Simulation summary

Si2GeSn (space group Pmm2), +1.5% biaxial strain in the (001) plane; rev-vdW-DF2; strain energy per atom: 3.889 meV atom⁻¹; average in-plane stress (σxx + σyy)/2 (tensile > 0): 1.626 GPa
periclase (MgO), -1.2% biaxial strain in the (111) plane; SevenNet-0+D3(BJ) (machine-learned potential); strain energy per atom: 2.877 meV atom⁻¹; average in-plane stress (σxx + σyy)/2 (tensile > 0): -4.289 GPa
SnGe3 (space group P-4m2, no. 115), +1% biaxial strain in the (100) plane; GFN1-xTB (tight binding); strain energy per atom: 1.814 meV atom⁻¹; average in-plane stress (σxx + σyy)/2 (tensile > 0): 1.070 GPa
ZrSSe, sheet, +2% biaxial strain in its plane; PBEsol; strain energy per atom: 7.481 meV atom⁻¹; mean normal membrane stress (tension positive): 1.623 N/m
fluorite-type In2Au, -0.8% biaxial strain in the (001) plane; PET-OMat-S (machine-learned potential); strain energy per atom: 0.727 meV atom⁻¹; average in-plane stress (σxx + σyy)/2 (tensile > 0): -0.625 GPa
kesterite-type SnZnCu2Se4, -2.25% uniaxial strain along [001]; PBE; strain energy per atom: 1.585 meV atom⁻¹; uniaxial normal stress (compression negative): -0.893 GPa
AlTi3C (space group Pm-3m, no. 221), -1.5% biaxial strain in the (001) plane; PET-OMAD-S (machine-learned potential); strain energy per atom: 7.257 meV atom⁻¹; average in-plane stress (σxx + σyy)/2 (tensile > 0): -5.598 GPa
AlGa2PAs2 (space group Imm2, no. 44), +1.2% uniaxial strain along [001]; PET-OMat-S+D3(BJ) (machine-learned potential); strain energy per atom: 0.707 meV atom⁻¹; uniaxial normal stress (compression negative): 0.896 GPa